Calculated properties

* LiZnBiF6 (space group P3): GGA-PBEsol wavenumber of the lowest-lying optical phonon at the Brillouin zone centre (negative if imaginary) 33.90 cm⁻¹, direction-averaged optical dielectric constant 3.134, n∞ (orientational average) 1.770, optical birefringence (extraordinary minus ordinary) 0.018
* MoP (space group P-6m2), +2% biaxial strain in the (11-20) plane: HSE06 wavenumber of the lowest-lying optical phonon at the Brillouin zone centre (negative if imaginary) 395.4 cm⁻¹
* HfNI (space group P4/nmm), at the lattice parameters of ThNI: MACE-MPA-0+D3(BJ) (machine-learned potential) wavenumber of the lowest-lying optical phonon at the Brillouin zone centre (negative if imaginary) -68.04 cm⁻¹
* AgAu2Cu9 (space group P-3m1): r²SCAN wavenumber of the lowest-lying optical phonon at the Brillouin zone centre (negative if imaginary) 70.49 cm⁻¹
* Au3AsTe4 (space group I-42m): r²SCAN wavenumber of the lowest-lying optical phonon at the Brillouin zone centre (negative if imaginary) 23.66 cm⁻¹
* Hf2Ti2O (space group P-3m1): r²SCAN wavenumber of the lowest-lying optical phonon at the Brillouin zone centre (negative if imaginary) 75.51 cm⁻¹
* BaIr (space group R-3m): PET-OMat-S (machine-learned potential) wavenumber of the lowest-lying optical phonon at the Brillouin zone centre (negative if imaginary) 59.16 cm⁻¹
* AgCuZnPbTe4 (space group I-4): GGA-PBEsol (remark: metallic, and in good metals electrons carry most of the heat; the lattice part leaves out scattering by electrons, so may be too high) wavenumber of the lowest-lying optical phonon at the Brillouin zone centre (negative if imaginary) 36.67 cm⁻¹, average lattice thermal conductivity at 300 K 3.345 W/(m·K), κ_lat ⊥ c at 300 K 3.499 W/(m·K), lattice thermal conductivity κL along c at 300 K 3.036 W/(m·K), lattice thermal conductivity (κxx + κyy + κzz)/3 at 300 K with one isotope per element 3.367 W/(m·K)
* Li6UO6 (space group R-3m), +2% biaxial strain in the (0001) plane: GGA-PBEsol wavenumber of the lowest-lying optical phonon at the Brillouin zone centre (negative if imaginary) 56.04 cm⁻¹, direction-averaged optical dielectric constant 3.199, n∞ (orientational average) 1.788, optical birefringence (extraordinary minus ordinary) -0.079
* Nb2V3Al (space group R-3m), (11-20) biaxial strain, ε = +1.2%: PET-OMAD-S (machine-learned potential) wavenumber of the lowest-lying optical phonon at the Brillouin zone centre (negative if imaginary) 124.3 cm⁻¹
* Ti2AlN MAX phase, (0001) biaxial strain, ε = -1%: HSE06 wavenumber of the lowest-lying optical phonon at the Brillouin zone centre (negative if imaginary) 110.3 cm⁻¹
* In2Ga2N3Sb (space group Amm2): HSE06 wavenumber of the lowest-lying optical phonon at the Brillouin zone centre (negative if imaginary) 62.47 cm⁻¹
* Bi2TiO5 (space group Cmc2_1): GGA-PBEsol wavenumber of the lowest-lying optical phonon at the Brillouin zone centre (negative if imaginary) 59.28 cm⁻¹
* Ga4AlP2As3 (space group R3m), (0001) biaxial strain, ε = +3%: GFN1-xTB (tight binding) wavenumber of the lowest-lying optical phonon at the Brillouin zone centre (negative if imaginary) 39.93 cm⁻¹
* CsAg2Cl2I (space group P2_1/m): r²SCAN wavenumber of the lowest-lying optical phonon at the Brillouin zone centre (negative if imaginary) 23.79 cm⁻¹, direction-averaged optical dielectric constant 3.297, n∞ (orientational average) 1.816
* PbCaS2 (space group R-3m): MACE-MPA-0 (machine-learned potential) wavenumber of the lowest-lying optical phonon at the Brillouin zone centre (negative if imaginary) 56.81 cm⁻¹